First-principles data

Compound  Space group  Theory  Remark  Enthalpy of formation [eV/atom]
Zr₄Ag₃In  P4/mmm  SevenNet-0 (machine-learned potential)  -  -0.12
LaYNi4Si4  Cmmm  GGA-PBEsol  -  -0.87
MgGa₂S₂Se₂  P1  PET-OMat-S (machine-learned potential)  -  -0.84
β-pyrochlore RbOs₂O₆  -  HSEsol  -  -1.16
NaCaCdP  F4̄3m  SCAN+rVV10  -  -0.49
Y3NbFe8  R3m  r²SCAN  -  0.03
ordered RuGe₀.₅Si₀.₅  P4/mmm  r²SCAN  -  -0.41
NiGeS₃  C2/m  r²SCAN+rVV10  -  -0.41
ZrPd₉Ag₂  P4/mmm  r²SCAN  -  -0.32
ZrGa  Cmcm  TM  doubtful: it includes the strain energy of another functional's geometry  -0.74
Fe2ZrSn2  I4/mmm  GGA-PBEsol  -  0.01
ordered Mg₀.₅Cd₀.₅Te₀.₂₅S₀.₇₅  Pm  r²SCAN  -  -1.03
Nb₁₂MoIn₃  Pmmm  r²SCAN  -  -0.07
Pt2RhAl  P4/mmm  PET-OMat-S (machine-learned potential)  -  -0.63
AlBr₃·6H₂O  R3̄c  r²SCAN+rVV10  -  -1.22
CrNi₅Ir₂  Pbam  r²SCAN  -  0.01
Cu2Sc2SO3  Cm  optB86b-vdW  doubtful: it includes the strain energy of another functional's geometry  -2.21
CdGeO3  R-3c  DFT-LDA  doubtful: it includes the strain energy of another functional's geometry  -1.68
ordered Cd₀.₇₅Zn₀.₂₅Se₀.₅Te₀.₅  P3m1  GGA-PBEsol  -  -0.46
Sc2HfPt3SnSb2  I-4m2  r²SCAN+rVV10  -  -1.22
CaY3Pt4  I4/mmm  r²SCAN  -  -1.21
Ga₅AlP₃N₃  P3m1  r²SCAN  -  -0.35
SnAs3  Pmm2  r²SCAN  -  0.02
Ba₄Sr₅Ca₂  C2/m  r²SCAN  -  0.04